First-principles data

Q: What does r²SCAN+rVV10 with HSE06 band edges give for Pnma Sr2Sn(001) on Fd-3m Si(100)?
A: The band offset VBM(film) − VBM(substrate) is 0.634 eV and the band offset CBM(film) − CBM(substrate) is 0.0464 eV.

Task: estimate the HSE06 + spin-orbit coupling result for hole-type charge carriers in BiScS₃ in #11.
Answer: Seebeck coefficient at 600 K and a carrier concentration of 1e+18 cm⁻³ 592 μV/K, Seebeck coefficient at 600 K and a carrier concentration of 1e+19 cm⁻³ 394 μV/K, Seebeck coefficient at 600 K and a carrier concentration of 1e+20 cm⁻³ 201 μV/K and Seebeck coefficient at 600 K and a carrier concentration of 1e+21 cm⁻³ 43 μV/K

Task: estimate the r2SCAN result for gamma-TiAl in #123.
Answer: atomic volume 16.2 Å³/atom

Task: estimate the a learned potential, harmonic, on a structure that the potential relaxed and DFT didn't result for La₄YTe₇ in #12.
Answer: wavenumber of the lowest-lying q = 0 optical phonon computed with an ML potential (negative for an unstable mode) 8 cm⁻¹, highest Γ-point phonon frequency without LO-TO splitting (machine-learning potential) 183 cm⁻¹, lowest vibrational wavenumber among modes that double the unit cell (machine-learned force field, negative when imaginary) -9 cm⁻¹, wavenumber of the largest imaginary mode from a machine-learned force field (written as negative, 0 if absent) -9 cm⁻¹ and highest phonon frequency from a machine-learned interatomic potential 187 cm⁻¹

Q: What does r²SCAN+rVV10 give for MgZrSe₃ in #11?
A: The stiffness matrix element C46 is 2.7 GPa.

Task: estimate the r²SCAN+rVV10 result for Na₂NpI₈ in #12.
Answer: magnetic moment 0.22 μ_B/atom

Task: estimate the r²SCAN+rVV10 with HSE06 band edges result for N incorporated on the S sublattice (N_S) in Cd₃TeS₂ in #43 (8a position (0, 0, 0.64), optimal growth conditions for forming this defect) (remark: further charges may be stable).
Answer: formation energy at the VBM for charge state +2 3.46 eV, formation energy at the VBM for charge state +1 3.66 eV, formation energy at the VBM for charge state 0 3.23 eV and formation energy at the VBM for charge state -1 3.58 eV

Q: What does r2SCAN give for Ni₃ZnC in #221 (remark: has imaginary modes; without LO-TO splitting)?
A: The highest optical phonon frequency at Γ is 600 cm⁻¹.